{"compound": "Pm-3m PrHg(100) on I41md NbAs(001)", "method": "r²SCAN+rVV10", "shortest distance across [Å]": 3.08}
{"compound": "β′-TaRu (101) deposited on rhombohedral KPrS2 (10-14)", "method": "r²SCAN+rVV10", "shortest distance across [Å]": 2.40, "interface dipole [eV]": 2.18}
{"compound": "cubic LaB6 (111) deposited on rhombohedral NaBiO3 (0001)", "method": "r²SCAN+rVV10", "shortest distance across [Å]": 1.36, "interface dipole [eV]": 0.675}
{"compound": "orthorhombic SrSn (111) deposited on tetragonal NiSi3P4 (100), coincidence cell 2", "method": "r²SCAN+rVV10", "shortest distance across [Å]": 2.55, "interface dipole [eV]": -1.79}
{"compound": "hexagonal WN (10-10) deposited on trirutile MgSb2O6 (100)", "method": "r²SCAN+rVV10", "shortest distance across [Å]": 1.74, "interface dipole [eV]": -0.924}
{"compound": "P63/mmc Hf(10-10) on Pmc21 AlGaN2(010) [wurtzite (10-10)], fit 3", "method": "r²SCAN+rVV10", "shortest distance across [Å]": 2.12, "interface dipole [eV]": 0.119}